Simulation summary

greigite (iron(II,III) sulfide)
functional: DFT (r2SCAN)
unit cell volume: 969.4 Å³
number of formula units Z: 8
volume per atom: 17.31 Å³